* trigonal Ti2SnO6 (P-31m, trigonal), temperature: 300: HSE06 hybrid DFT lattice thermal conductivity along the most conductive direction at 300 K from the Boltzmann transport equation with HSE06 7.70 W m⁻¹ K⁻¹, direction-averaged LTC in the isotopically pure limit at 300 K (phonon BTE at the HSE06 level) 7.57 W m⁻¹ K⁻¹, four-phonon scattering fraction for heat-carrying phonons at 300 K (BTE, HSE06) 12.8 %, phonon mean free path at 50% cumulative lattice thermal conductivity at 300 K (BTE, HSE06) 68.3 nm, HSE06 lattice thermal conductivity in the a direction at 300 K from the phonon BTE 7.70 W m⁻¹ K⁻¹, bb component of the lattice thermal conductivity tensor at 300 K (BTE with HSE06 force constants) 7.70 W m⁻¹ K⁻¹
* Ga3Al3O8 (Cm): HSE06 hybrid DFT lattice thermal conductivity along the most conductive direction at 300 K from the Boltzmann transport equation with HSE06 29.96 W m⁻¹ K⁻¹
* tetragonal CuBS2 (I-42d, tetragonal), temperature: 300: HSE06 hybrid DFT lattice thermal conductivity along the most conductive direction at 300 K from the Boltzmann transport equation with HSE06 12.06 W m⁻¹ K⁻¹, direction-averaged LTC in the isotopically pure limit at 300 K (phonon BTE at the HSE06 level) 10.98 W m⁻¹ K⁻¹, four-phonon scattering fraction for heat-carrying phonons at 300 K (BTE, HSE06) 8.9 %, phonon mean free path at 50% cumulative lattice thermal conductivity at 300 K (BTE, HSE06) 216.6 nm, HSE06 lattice thermal conductivity in the a direction at 300 K from the phonon BTE 10.20 W m⁻¹ K⁻¹, bb component of the lattice thermal conductivity tensor at 300 K (BTE with HSE06 force constants) 10.20 W m⁻¹ K⁻¹
* rhombohedral Na2LiTaNb2O6 (R3m, rhombohedral), temperature: 300: HSE06 hybrid DFT lattice thermal conductivity along the most conductive direction at 300 K from the Boltzmann transport equation with HSE06 23.89 W m⁻¹ K⁻¹, direction-averaged LTC in the isotopically pure limit at 300 K (phonon BTE at the HSE06 level) 16.61 W m⁻¹ K⁻¹, four-phonon scattering fraction for heat-carrying phonons at 300 K (BTE, HSE06) 20.6 %, phonon mean free path at 50% cumulative lattice thermal conductivity at 300 K (BTE, HSE06) 29.4 nm, HSE06 lattice thermal conductivity in the a direction at 300 K from the phonon BTE 23.89 W m⁻¹ K⁻¹, bb component of the lattice thermal conductivity tensor at 300 K (BTE with HSE06 force constants) 23.89 W m⁻¹ K⁻¹